Calculated properties

crystal, symmetry, case, theory, remark, result
NaCu₂NbS₄, Ama2, -, r2SCAN, -, energy above the hull (EAH) 24 meV per atom; atomisation energy per atom 4.28 eV atom⁻¹; density 3.22 g/cm^3
cobalt phosphosulfide, P2₁/c, -, HSE06, -, computed minimum direct band gap 1.824 eV
Ca₃V₂Si₄O₁₄, C2/c, -, r2SCAN+U shifted to the HSE06 gap, -, zero-frequency electronic refractive index 1.74; ε_inf 3.03; n at 589 nm 1.76; optical anisotropy Δn in the long-wavelength limit 0.056; birefringence at a wavelength of 589 nm 0.064; Abbe number V_d 48
SrPdCuZn₂, Imm2, -, r2SCAN, -, occupation n_4d per Pd atom 9.7; band center ε_4d − E_F of occupied Pd states -3.03 eV; occupation n_3d per Cu atom 9.8; band center ε_3d − E_F of occupied Cu states -2.77 eV; occupation n_3d per Zn atom 10; band center ε_3d − E_F of occupied Zn states -7.46 eV
calcium metatantalate, P3̄1m, -, r2SCANh, -, ε_inf 3.80; minimum optical phonon frequency at q = 0 -27 1/cm; maximum phonon frequency ω_max at Γ (with NAC) 774 1/cm
HfZr3N, Pmn21, (010) surface, r2SCAN, -, electron work function 3.48 eV
CaLa2Ga, Cmcm, -, r2SCAN, -, computed bandgap energy 0.00 eV
P-4m2 InGaSb2(100) [zincblende (110)] on P42/mnm TiO2(110), -, -, r2SCAN+rVV10, -, separation work 0.722 J/m2; smallest cross-interface atomic separation 2.26 Å; interface dipole -0.435 eV
Cu₃TaSe₄ (110) [P4̄3m] grown on LaAlO₃ (101̄4) [R3̄c], -, -, r2SCAN+rVV10, -, smallest cross-interface atomic separation 1.94 Å
LiNbO3-type zinc metatitanate, R3c, "Tm_Zn defect, at the defect's most favorable μ limit", r2SCAN with HSE06 band edges, further charges may be stable, E_form at the VBM (q = +1) -2.79 eV
(C₄H₄N₂)(C₆H₂O₄Cl₂), P1̄, -, r2SCAN+rVV10 shifted to the HSE06 gap, -, zero-frequency electronic refractive index 1.86; ε_inf 3.45; n at 589 nm 1.96; optical anisotropy Δn in the long-wavelength limit 0.557; birefringence at a wavelength of 589 nm 0.724; direct absorption onset at α = 1 μm⁻¹ 2.56 eV
La2Au4ZnGe3, P-4m2, -, r2SCAN, -, shortest Au–Ge bond length 2.51 Å; shortest Au–Zn bond length 2.60 Å; shortest La–Ge bond length 3.33 Å
BaLaAuTeSe₂, Cmcm, "Va_Se defect, at the defect's most favorable μ limit", r2SCAN+rVV10 with HSE06 band edges, further charges may be stable, defect formation enthalpy with the Fermi energy at midgap 1.83 eV
CaNi2RuO6, R3, -, r2SCAN+U, -, total magnetic moment per atom 0.00 μ_B/atom
Np₂O₂Cl₄F, C2/m, -, r2SCAN+U, -, heat of formation -2.68 eV atom⁻¹
TiIr2Ga, I4/mmm, -, HSE12s, -, computed bandgap energy 0.00 eV
FrOH·H₂O, Amm2, -, r2SCAN shifted to the HSE06 gap, -, zero-frequency electronic refractive index 1.63; ε_inf 2.65; n at 589 nm 1.64; optical anisotropy Δn in the long-wavelength limit 0.035; birefringence at a wavelength of 589 nm 0.035; Abbe number V_d 60
Co4SnS8, F-43m, at 300 K, r2SCAN, -, third- to second-order force ratio F_3/F_2 in percent at classical thermal displacements 15; percentage contribution of four-phonon processes to the scattering of heat-carrying phonons 2; Wigner coherence term as a percentage of total κ_L 2
PbAl2S4, I422, -, PET-OMat-S (machine-learned potential), -, lowest zone-center optical phonon frequency (negative if imaginary) -42.25 1/cm
ZnInGaSe₃Te, P1, "neutral Inᵢ defect, 35-atom host supercell", mBEEF, -, computed largest eigenvalue gap in the neighborhood of the Fermi level 0.866 eV; computed electronic gap between occupied and empty levels 0.000 eV
bilayer with Bi₂Se₃ on top of GaS, -, -, r2SCAN+rVV10, -, binding energy per unit area 12.8 meV/Å²; interfacial distance 3.41 Å; interface dipole 0.0586 eV
NiSi₂ (110) [Fm3̄m] grown on TaSi₂ (101̄0) [P6₄22], -, -, r2SCAN+rVV10, -, separation work 3.03 J/m2; smallest cross-interface atomic separation 2.24 Å; V_CPD 0.925 eV
ZrV₄Mo₅, P4/mmm, -, r2SCAN, -, shortest V–Mo bond length 2.63 Å; shortest Zr–Mo bond length 2.87 Å
AgAuGa₂O₄, P6̄m2, 600 K, r2SCAN, -, ω at 50% κ_ph accumulation 84 1/cm; ω at 90% κ_ph accumulation 251 1/cm
BaFe2F8, C2, "O substituting for F (site 2 of 4), 1 in 24", DD-r2SCANH, -, computed largest eigenvalue gap in the neighborhood of the Fermi level 5.381 eV; computed electronic gap between occupied and empty levels 5.381 eV; net μ_spin per cell 1 Bohr magnetons; largest local magnetic moment (spin contribution) 4.319 Bohr magnetons
Hf₃Pt₄Bi₂Sb₂, I4̄2m, -, r2SCAN + spin-orbit coupling, -, r2SCAN band gap with spin-orbit coupling 0.54 eV
BeThO3, Pm-3m, -, r2SCANh, -, "computed smallest direct band-gap energy E_g,dir 4.04 eV; computed E_g (with SOC) 3.89 eV; density 10.00 g/cm^3; energy above the lowest-energy combination of other phases 397 meV per atom"
Ac₆SbO₁₂, R3̄, -, r2SCAN, -, total spin magnetization with SOC 0.78 μB per formula unit
ordered Si₀.₅Sn₀.₅, P6₃mc, "(0001) biaxial strain, ε = -1%", GFN1-xTB (tight binding), -, lowest zone-center optical phonon frequency (negative if imaginary) 26.36 1/cm
Ga₄GeSb₂Te, I4̄, "temperature: 300, mass of: Ge, mass: 127.6", "Boltzmann equation in r2SCAN, with Ge's mass set to 127.6", -, "κ_l,avg (300 K, BTE, r2SCAN, mass of one element modified) 14.55 W m⁻¹ K⁻¹; r2SCAN Boltzmann-transport lattice thermal conductivity κ_l along the best-conducting direction at 300 K after mass substitution on one element 15.17 W m⁻¹ K⁻¹; lattice thermal conductivity along the least conductive direction at 300 K (BTE, r2SCAN, one element's atomic mass modified) 13.32 W m⁻¹ K⁻¹; r2SCAN-BTE phonon thermal conductivity anisotropy factor (highest/lowest direction) at 300 K after changing the atomic mass of one element 1.14; r2SCAN BTE isotope-pure κ_ph at T = 300 K, averaged over directions, with one element assigned a different mass 14.96 W m⁻¹ K⁻¹; mean fractional linewidth ⟨Γ/ω⟩ at T = 300 K from the phonon BTE (r2SCAN, one element assigned a different mass) 0.61 %"
"Na as an interstitial at the interface of SiO2 on Si(001), graded model", -, 1.69×10¹⁴ per cm², r2SCAN, a lone dopant may differ; an idealized interface; this method failed its lab check, ΔE_seg (bulk Si → interface) -2.64 eV
Dy₂InGe₂, P4/mbm, -, r2SCAN, "metallic, and in good metals electrons carry most of the heat", electronic thermal conductivity from the Wiedemann–Franz law at 300 K 14 W m⁻¹ K⁻¹; ratio of bulk modulus to shear modulus 2.09; P-wave velocity V_P 3.79 km/s; S-wave velocity V_S 2.05 km/s; average speed of sound 2.29 km/s; θ_D 241 K; minimum lattice thermal conductivity 0.55 W m⁻¹ K⁻¹